First-principles data

When Cu4 Hg1 Se8 Si2 Zn1 [No. 5] is calculated with PET-OMAD-S (machine-learned potential), the conventional cell volume is 685.6 Å³ and the number of formula units Z is 2. We ran DFT (PBE) on Pd2 Te2 Tl1 [No. 139] and found that its conventional cell volume (Z = 2) is 260.7 Å³. When GeSiO4 [I-4] is calculated with DFT (PBEsol), the conventional cell volume is 184.6 Å³ and the number of formula units Z is 2. We ran r²SCAN+rVV10 on Bi10 Te3 [No. 166] and found that its conventional cell volume (hexagonal axes, 39 atoms) is 1377 Å³. When Ge3 Ni6 Si3 Zr1 [No. 187] is calculated with PET-OMat-S (machine-learned potential), the conventional cell volume (13 atoms) is 169.0 Å³. We ran DFT (r2SCAN) on Si2 Ti1 W1 [No. 99] and found that its conventional cell volume is 57.26 Å³ and its number of atoms in the cell is 4. When C2 Nb1 V1 [No. 141] is calculated with DFT (r2SCAN), the conventional cell volume is 164.2 Å³, the number of atoms in the cell is 16 and the volume per atom is 10.26 Å³. We ran PET-OMat-S (machine-learned potential) on Pb2Sn2STe3 [P4mm] and found that its conventional cell volume (8 atoms) is 263.8 Å³.